Mg4Pt3H4 [I4/mmm], spin-orbit: if heavy by Eliashberg theory (on r2SCAN's linear response, with PBEsol's spin-orbit correction) -> clean-limit coherence length (r2SCAN, with any SOC correction) 2966 nm, λep⟨(ħω)²⟩ in r²SCAN, including any correction for spin–orbit coupling 1205 meV²
Ba2BiPtO6 [Fm-3m] by r²SCAN -> PDOS(EF) of barium 5d orbitals per eV per atom of Ba 0.065, PDOS(EF) of bismuth 6s orbitals per eV per atom of Bi 0.27, PDOS(EF) of bismuth 6p orbitals per eV per atom of Bi 0.025, PDOS(EF) of platinum 5d orbitals per eV per atom of Pt 1.83, PDOS(EF) of oxygen 2p orbitals per eV per atom of O 0.50
Sr3Mg2Al4 [C2/m], (010) slab, 4.8 Å thick film by optB88-vdW (remark: doubtful: it includes the strain energy of another functional's geometry) -> γ_surf 0.65 J/m^2
C8H12CuN4O6V2 [P21/c] by r2SCAN+rVV10 -> effective mass of electrons in the layer plane 9.9 m₀, me* (DOS) 7.3 m₀, effective density of states at the conduction band edge at 300 K 5e+20 per cm³, ΔE to next CB (same spin) 0.00 eV, energy separation to the opposite-spin conduction band minimum 0.28 eV, in-plane hole mass 41 m₀
Zr3Ag4 [I4/mmm] by r²SCAN -> G-modulus 48.0 GPa, modulus of elasticity 127 GPa, Poisson's ratio σ 0.32, volumetric mass density 8.57 g/cm3, K 118 GPa, universal elastic anisotropy (AU) 1.3
Fe2Al3 [I4/mmm] by MACE-MPA-0 (machine-learned potential) -> lowest zone-centre optic mode frequency (negative when imaginary) 170.1 cm^-1
RhTe6Br3 [R-3c] by r2SCAN+rVV10 -> B/G 2.47, longitudinal elastic wave velocity (vl) 2.46 km/s, transverse acoustic velocity 1.26 km/s, Debye velocity 1.41 km/s, θD 134 K, minimum lattice thermal conductivity 0.28 W m⁻¹ K⁻¹
AsOBr [C2] by r2SCAN+rVV10 -> me* (DOS) 1.1 m₀, effective density of states at the conduction band edge at 300 K 2.7e+19 per cm³, CB1–CB2 separation 1.29 eV, effective hole mass 1.1 m₀, valence-band density-of-states effective mass 2.0 m₀, Nv at 300 K 7e+19 per cm³
Mn3Cr3S8 [R-3m] by r²SCAN -> Bader volume averaged over Mn sites 12.7 Å^3, Bader volume averaged over Cr sites 9.7 Å^3, Bader volume averaged over S sites 24.0 Å^3
RaVSeS2 [Amm2] by r2SCAN+rVV10 -> net magnetization 0.20 Bohr magnetons per atom
TaPd [P4/nmm], +1.6% [100] uniaxial strain by HISS -> lowest zone-centre optic mode frequency (negative when imaginary) 141.6 cm^-1
RbKSn2Br6 [R3] by r2SCAN+rVV10 shifted to the HSE06 gap -> direct absorption onset at α = 1 μm⁻¹ 2.76 eV, calculated E_onset − Eg 0.01 eV, direct absorption onset at α = 10 μm⁻¹ 3.12 eV, direct-transition absorption coefficient α(589 nm) 0.00 per μm, theoretical maximum power conversion efficiency of a 0.5 μm thick solar cell from direct absorption 7.5 %
BiSbS3 [Pnma], holes by HSE06+SOC -> (S²σ/τ)_max at T = 300 K 13 ×10¹⁰ W/(m K² s), (S²σ/τ)_max at T = 600 K 24 ×10¹⁰ W/(m K² s), (S²σ/τ)_max at T = 900 K 33 ×10¹⁰ W/(m K² s)
ZrV4Ru5 [P4/mmm], neutral Zr-on-Ru antisite (14-fold site), 40-atom cell, from the pure elements by PBEsol -> energy of formation 0.63 eV
bismuth octaborate (Bi2B8O15) [P-1], holes by HSE06+SOC -> Seebeck coefficient at 900 K and a carrier concentration of 1e+18 cm⁻³ 658 μV/K, Seebeck coefficient at 900 K and a carrier concentration of 1e+19 cm⁻³ 460 μV/K, Seebeck coefficient at 900 K and a carrier concentration of 1e+20 cm⁻³ 264 μV/K, Seebeck coefficient at 900 K and a carrier concentration of 1e+21 cm⁻³ 97 μV/K
Ta5Ir4Au [P4/mmm] by r²SCAN -> unscreened free-carrier plasma energy ħω_p 6.39 eV, lowest principal unscreened plasma frequency 5.18 eV, energy of the lowest plasmon mode 14.74 eV, fraction of incident sunlight absorbed by an opaque specimen 39 %, visible light transmittance of a 10 nm film 22 %, hyperbolic window width 0.00 eV